Computed values

Calculations on BaSmAgS₃ (space group Cmcm, #63) with HSE (remark: 4f levels left out) yield a calculated direct band gap of 2.72 eV.
Calculations on K₂Cu₃RhF₁₂ (space group P1̄, #2) with r2SCAN+U yield a valence band edge splitting ΔEv between spin channels of 0.25 eV and an opposite-spin conduction band edge above the CBM of 1.77 eV.